Calculated properties

1. KUSi2O7 (P4/mbm): r2SCAN+U shortest Si–O bond length 1.61 Å, shortest U–O bond length 2.07 Å, shortest K–O bond length 3.00 Å
2. ScSe2 (C2/m), Se monovacancy, site 4i at 0.46 0 0.79, in the growth that favours it most: r2SCAN with HSE06 band edges formation energy E_f of the defect with charge 0 for a Fermi level at the top of the valence band 0.66 eV